First-principles data

Calculations on monoclinic indium uranium plutonium telluride In3UPu2Te6 (C2/m, #12) with r2SCAN+rVV10 yield a distance to the convex hull of 64 meV atom⁻¹, an energy of cohesion of 3.91 eV per atom and a density of 7.32 g/cc.

Calculations on Mo on V's site in sulvanite-type Cu3VTe4 (P-43m) with r2SCAN+rVV10 with HSE06 band edges (remark: further charges may be stable) yield a trap level Et − Ev (+1/0) of 0.78 eV, a trap depth Ec − Et (+1/0) of 0.32 eV, a trap level Et − Ev (0/-1) of 0.93 eV and a trap depth Ec − Et (0/-1) of 0.16 eV.

Calculations on tetragonal Mg-Co-Ga compound Mg2CoGa8 (P4/mmm, #123) with DFT-r2SCAN yield an optical reflectivity R at 450 nm of 75 %, an optical reflectivity R at 550 nm of 77 %, an optical reflectivity R at 633 nm of 77 % and an optical reflectivity R at 650 nm of 76 %.

Calculations on tetragonal Th3Cu4P4O2 (I4/mmm, #139) with DFT-HSE06 yield a calculated Eg (with SOC) of 0.00 eV.

Calculations on Cs3Sn2I4Br3 (Imm2) with r2SCAN+rVV10 yield a Sn-site Vzz of -2.28 ×10²¹ V/m² and an asymmetry parameter η of the Sn EFG tensor of 0.97.

With DFT-r2SCAN, we obtain for amorphous Co-Si-Zr (18 at.% Si and 17 at.% Zr, balance Co) (remark: a learned potential made the glass) a density of 7.634 g/cc and a per-atom formation energy of -0.218 eV per atom.

With DFT-r2SCAN, we obtain for monoclinic chlorate of potash an rms displacement u_rms of O along [100] at T = 298 K of 0.171 angstrom, an O rms displacement from equilibrium along b, ⟨u_b²⟩^(1/2), at 298 K of 0.180 angstrom and a u_rms,∥c(O, 298 K) of 0.209 angstrom.

Calculations on the Ge_{Ga}-Va_{Ga} complex in monoclinic gallium(III) oxide with PBE0 (remark: the host may rearrange around Ge_Ga–v_Ga(+1)) yield a trap level Et − Ev (+1/0) of 1.04 eV.